Ni₃Cu₂Sb₆ (#164) | r2SCAN | cell volume: 208.7 Å³ | number of formula units Z: 1
Sc4Ir3RhPt4Zn4 (P-43m) | SCAN+rVV10 | unit-cell volume (Z = 1): 237.6 Å³
ZrAgZn (#189) | BEEF-vdW | cell volume: 170.9 Å³ | number of atoms in the cell: 9
Ti₃Nb₂C₃N₂ (#164) | r2SCAN | cell volume: 103.2 Å³ | number of formula units Z: 1 | volume per atom: 10.32 Å³
Sc₃Au₃Sb₄ (#220) | r2SCAN | conventional cell volume (40 atoms): 894.4 Å³
Ta₃W₃Si₂Ge (#189) | PBEsol | volume of the conventional unit cell (Z = 1): 138.8 Å³
Cs3AgF4 (Immm) | PET-MAD-S 1.6 (machine-learned potential) | unit cell volume: 388.8 Å³ | number of formula units Z: 2 | volume per atom: 24.30 Å³
CsTa14W2Si16N40 (Amm2) | r2SCAN | cell volume V: 1897 Å³ | number of atoms in the cell: 146